Crystal	Symmetry	Method	Volume of the unit cell (hexagonal axes, 36 atoms) [Å³]	Volume per atom [Å³]
rhombohedral Na2LiRh3S6	No. 148	SOGGA	602.7	16.74